First-principles data

At the r2SCAN+rVV10 level, C16H28Mg3N2O24 (P-1) shows a unit-cell volume of 636.6 Å³ and a number of formula units Z of 1.